compound & symmetry & case & method & directional harmonic mean hole mass ⟨1/m$_h$*⟩⁻¹ [mₑ] \\
\hline
Ge2H12B2N2 & P21/c & at 3 GPa & DFT (LDA) & 1.384 \\